Simulation summary

hexagonal SnRhZr in P-62c, #190, substitutional Ir on the Rh site (IrRh) (9-fold site), 1 in every 12 substituted; PET-MAD-S 1.6 (machine-learned potential); substitution energy E$_{sub}$ 0.25 eV
monoclinic Cs$_{2}$GeSb$_{2}$ in C2/c, #15, substitutional Pb on the Ge site (PbGe), 1 in every 6 substituted; DFT (r2SCAN); substitution energy E$_{sub}$ 0.19 eV
delta′-NbN, substitutional In on the Nb site (InNb), 1 in every 18 substituted; PET-OMat-S (machine-learned potential); substitution energy E$_{sub}$ 4.01 eV
monoclinic ordered In$_{0.375}$Ga$_{0.25}$Al$_{0.375}$As in Cm, #8, substitutional Sn on the Ga site (SnGa) (site 1 of 2), 1 in every 6 substituted; DFT-PBEsol (remark: doubtful); substitution energy E$_{sub}$ 0.84 eV
monoclinic Sr$_{2}$GeS$_{4}$ in P2$_{1}$/m, #11, substitutional Ca on the Sr site (CaSr) (site 2 of 2), 1 in every 8 substituted; DFT (r2SCAN); substitution energy E$_{sub}$ 0.53 eV
alpha-TeVO$_{4}$, substitutional Ta on the vanadium site (Ta$_{V}$), 1 in every 8 substituted; DFT-PBEsol; substitution energy E$_{sub}$ -1.11 eV
YIrO5 in C2/c, P substituting for O (site 1 of 3), 1 in 20; hybrid DFT (HSE06) (remark: doubtful: it includes the strain energy of another functional's geometry); substitution energy E$_{sub}$ 1.15 eV
monoclinic ordered In$_{0.125}$Ga$_{0.25}$Al$_{0.625}$P in Pm, #6, substitutional Zn on the Al site (ZnAl) (site 3 of 5), 1 in every 10 substituted; r²SCAN+D3(BJ)-ATM+SOC; substitution energy E$_{sub}$ 1.65 eV
tetragonal Cu$_{2}$Sc$_{2}$Sr$_{3}$O$_{5}$Se$_{2}$ in I4/mmm, #139, substitutional Sb on the Se site (SbSe), 1 in every 4 substituted; r²SCAN+SOC (remark: doubtful: it includes the strain energy of another functional's geometry); substitution energy E$_{sub}$ 1.93 eV
trigonal ReMoS$_{2}$Te$_{2}$ in P3m1, #156, substitutional Bi on the Re site (BiRe) (site 1 of 2), 1 in every 6 substituted; DFT (r2SCAN) (remark: doubtful: it includes the strain energy of another functional's geometry); substitution energy E$_{sub}$ 0.97 eV
orthorhombic ScGe$_{2}$ in Cmcm, #63, substitutional Ga on the Ge site (GaGe) (next to 2 Ge and 6 Sc), 1 in every 36 substituted; DFT (r2SCAN); substitution energy E$_{sub}$ 0.29 eV
orthorhombic VSrSi$_{2}$O$_{7}$ in Cmcm, #63, substitutional N on the O site (N$_{O}$) (site 4 of 4), 1 in every 28 substituted; vdW-DF2 (remark: doubtful: it includes the strain energy of another functional's geometry); substitution energy E$_{sub}$ 3.80 eV
orthorhombic Pd$_{7}$ZrAs$_{2}$ in Fmmm, #69, substitutional Au on the Pd site (AuPd) (12-fold site), 1 in every 21 substituted; DFT-PBEsol; substitution energy E$_{sub}$ 0.67 eV
monoclinic AuKRbSb in P2$_{1}$/m, #11, substitutional Ba on the Rb site (BaRb), 1 in every 8 substituted; DFT (r2SCAN); substitution energy E$_{sub}$ 0.02 eV
rhombohedral SnZn$_{3}$Ca$_{4}$ in R-3m, #166, substitutional In on the Zn site (InZn) (8-fold site), 1 in every 12 substituted; hybrid DFT (HSE06); substitution energy E$_{sub}$ -0.84 eV
monoclinic InAu$_{3}$Pd in C2/c, #15, substitutional Hg on the In site (HgIn), 1 in every 6 substituted; optPBE-vdW (remark: doubtful: it includes the strain energy of another functional's geometry); substitution energy E$_{sub}$ 0.87 eV
Co3Si in P63/mmc, Pb substituting for Co, 1 in 18; hybrid DFT (HSE06) (remark: doubtful: it includes the strain energy of another functional's geometry); substitution energy E$_{sub}$ 2.86 eV
W3MoCu2Al10 in P4/mmm, Pb substituting for Al (next to 6 Al, 2 Cu, 1 Mo and 3 W), 1 in 20; SOGGA (remark: doubtful: it includes the strain energy of another functional's geometry); substitution energy E$_{sub}$ 2.42 eV
TiVMo2N4 in P3m1, Sn substituting for V, 1 in 4; hybrid DFT (HSE06) (remark: doubtful: it includes the strain energy of another functional's geometry); substitution energy E$_{sub}$ 5.49 eV
trigonal Ga$_{4}$In$_{2}$AsSb$_{5}$ in P3m1, #156, substitutional Se on the Sb site (SeSb) (site 3 of 5), 1 in every 15 substituted; r²SCAN+D3(BJ)-ATM (remark: doubtful); substitution energy E$_{sub}$ -0.60 eV
monoclinic VAgSrO$_{4}$ in P2$_{1}$/m, #11, substitutional Zn on the Ag site (Zn$_{Ag}$), 1 in every 4 substituted; DFT (r2SCAN) (remark: doubtful: it relaxed to a cell whose proportions differ from the given one's by over 8%); substitution energy E$_{sub}$ -0.40 eV
hexagonal Sn$_{3}$CoIr$_{2}$Sc$_{3}$ in P-62m, #189, substitutional Zr on the Sc site (ZrSc), 1 in every 9 substituted; hybrid DFT (HSE06); substitution energy E$_{sub}$ -0.03 eV
two-layer pseudowollastonite (CaSiO3) in C2/c, Fe substituting for Si (site 1 of 2), 1 in 6; DFT (r2SCAN); substitution energy E$_{sub}$ 5.81 eV
alpha-quartz SiO$_{2}$ in P3$_{2}$21, #154, substitutional Pd on the Si site (PdSi), 1 in every 18 substituted; DFT-PBEsol; substitution energy E$_{sub}$ 11.19 eV